When CsRbAuAs in P21/m is calculated with r2SCAN+rVV10, the calculated minimum vertical gap between the valence and conduction bands is 1.14 eV and the calculated E_g^SOC is 0.94 eV.

We ran r2SCAN meta-GGA on monoclinic Li2Bi(CO3)(PO4) in #4 and found that its formation enthalpy is -2.02 eV per atom.

We ran r2SCAN+U+rVV10 on monoclinic rubidium tungsten chloride (Rb2WCl6) in #12 and found that its Rb 4p PDOS per atom integrated over occupied states is 6.0, its DOS-weighted average of E − E_VBM over occupied Rb 4p states is -9.52 eV, its W 5d PDOS per atom integrated over occupied states is 4.2, its Cl 3p PDOS per atom integrated over occupied states is 5.5 and its DOS-weighted average of E − E_VBM over occupied Cl 3p states is -2.53 eV.

We ran HSE06 hybrid DFT on monoclinic Br3F5 in #8 and found that its calculated band gap E_g is 2.96 eV.

When monoclinic C3H11AlOSi in #15 is calculated with r2SCAN+rVV10, the principal EFG component V_zz at the Al site is -3.46 ×10²¹ V/m², the asymmetry parameter of the electric field gradient at Al is 0.65, the magnitude of e²qQ/h at the Al site is 12.3 MHz, the Al NQR frequency ν_NQR (highest line) is 3.44 MHz, the principal EFG component V_zz at the Si site is 5.76 ×10²¹ V/m² and the asymmetry parameter of the electric field gradient at Si is 0.09.

We ran r2SCAN meta-GGA on a neutral Ge monovacancy (VGe) in A15 niobium-germanium (Ge-rich) (remark: ends as Nb on Ge's site beside a vacancy of Nb) and found that its ΔE_f without atomic relaxation is 4.51 eV.

When triclinic intermetallic TiNb4V in #2 is calculated with r2SCAN meta-GGA, the fractional change in magnetic moment per fractional change in volume is 7.03 and the bulk modulus −V(∂P/∂V) is 131 GPa.

We ran HSE06 hybrid DFT on a Ti monovacancy (VTi) in triclinic strontium zirconium titanium oxide (Sr4Zr3TiO12) in #2 and found that its transition level ε(4-/0) measured from the VBM is 1.66 eV and its transition level ε(4-/0) measured down from the CBM is 2.58 eV.